DFT results

Compound; Space group; Case; Functional; E_vac − EF [eV]
intermetallic RuRh₄Al₅(100); #123; 5 Al termination above RuRh₄; r2SCAN; 3.7
antiperovskite Mn₃SnN(111); #221; -; r2SCAN; 4.5